{"compound": "CsHf4Si6Te2", "space_group": "Cmmm", "method": "r2SCAN+rVV10", "shear modulus [GPa]": 61, "Young's modulus [GPa]": 149}